Computed values

Q: What does DFT (r2SCAN) give for hexagonal Sr<sub>2</sub>PdTiO<sub>6</sub> (P6<sub>3</sub>/mmc)?
A: The magnetic moment is 0.00 μ_B/atom.

Q: What does DFT (r2SCAN) give for tetragonal Ti<sub>2</sub>Ge<sub>2</sub>SbSe (P4/nmm)?
A: The magnetic moment is 0.00 μ_B/atom.

Task: estimate the hybrid DFT (HSE06) result for trigonal SrCaAg<sub>2</sub>As<sub>2</sub> (P-3m1).
Answer: magnetic moment 0.00 μ_B/atom

Task: estimate the DFT (r2SCAN) result for triclinic K<sub>3</sub>Ag(CN)<sub>3</sub> (P-1).
Answer: magnetic moment 0.00 μ_B/atom